Task: estimate the HSE06 result for Y2MnFeO6 (P21/c).
Answer: calculated direct gap E_g^dir 2.23 eV